Computed values

compound; space group; method; theoretical band gap [eV]
In1 O3 V1; #161; AM05; 0.00
Au1 Co1 Na2 O4; #6; DD-r2SCANH; 4.07